Calculated properties

Task: estimate the r2SCAN+rVV10 result for lithium bisulfide (LiSH) in Ama2, No. 40.
Answer: total magnetic moment per formula unit 0.00 μB

Task: estimate the vdW-DF-C09 result for Ir2Mn in Cmmm, No. 65 (remark: other calculations of this phase find no net moment).
Answer: total magnetic moment per formula unit 2.38 μB

Task: estimate the r²SCAN result for Sn3AgZr5 in P63/mcm, No. 193.
Answer: total magnetic moment per formula unit 0.00 μB

Q: What does GGA-PBEsol give for Cr3W3Pt2 in R32 (remark: another spin order may be lower)?
A: The total magnetic moment per formula unit is 2.24 μB.

Q: What does r2SCAN+rVV10 give for BiPb2Cl in R-3m, No. 166?
A: The total magnetic moment per formula unit is 0.00 μB.

Task: estimate the r²SCAN result for NpIr2Ge2 in I4/mmm (remark: the magnetic order is undecided).
Answer: total magnetic moment per formula unit 0.00 μB

Q: What does HSE12s give for MnLiTl2H6 in P-3m1, No. 164 (remark: another spin order may be lower)?
A: The total magnetic moment per formula unit is 2.0 μB.

Task: estimate the r2SCAN+rVV10 result for GaBaGe in P63/mmc, No. 194.
Answer: total magnetic moment per formula unit 0.00 μB

Task: estimate the r2SCAN+rVV10 result for Eu2PO3N in P21/m.
Answer: total magnetic moment per formula unit 14.0 μB

Q: What does GGA-PBEsol give for GdCdGa in P63/mmc (remark: another spin order may be lower)?
A: The total magnetic moment per formula unit is 7.41 μB.

Task: estimate the HSE result for HAs3O6 in P21/c, No. 14.
Answer: total magnetic moment per formula unit 0.00 μB

Q: What does r²SCAN give for Pt3Li in P-6m2, No. 187 (remark: the magnetic order is undecided)?
A: The total magnetic moment per formula unit is 0.00 μB.

Q: What does r²SCAN give for CaPbS2 in R-3m?
A: The total magnetic moment per formula unit is 0.00 μB.

Q: What does GGA-PBEsol give for PtTa in Pmma, No. 51?
A: The total magnetic moment per formula unit is 0.00 μB.

Task: estimate the GGA-PBEsol result for MgTa3C4 in I4/mmm.
Answer: total magnetic moment per formula unit 0.00 μB

Q: What does r2SCAN+U give for MoFeCaO4 in Pmc21, No. 26?
A: The total magnetic moment per formula unit is 0.00 μB.

Q: What does PBEsol+SOC give for Co3Rh in P-6m2, No. 187?
A: The total magnetic moment per formula unit is 5.55 μB.

Task: estimate the r²SCAN result for Ni3K2F8 in C2/m, No. 12 (remark: the magnetic order is undecided).
Answer: total magnetic moment per formula unit 6.00 μB

Task: estimate the r²SCAN result for LaRh in Pm-3m.
Answer: total magnetic moment per formula unit 0.00 μB

Task: estimate the r2SCAN+rVV10 result for BiNi2 in Pnma, No. 62.
Answer: total magnetic moment per formula unit 0.00 μB

Task: estimate the LDA result for Rh3Co3Al2 in P-6m2.
Answer: total magnetic moment per formula unit 0.00 μB

Task: estimate the r²SCAN result for GaInMg2 in P4/mmm, No. 123.
Answer: total magnetic moment per formula unit 0.00 μB

Q: What does r²SCAN give for La2O2(CO3) in Cmcm?
A: The total magnetic moment per formula unit is 0.00 μB.

Task: estimate the r²SCAN result for GaMn2C MAX phase in P63/mmc, No. 194.
Answer: total magnetic moment per formula unit 0.00 μB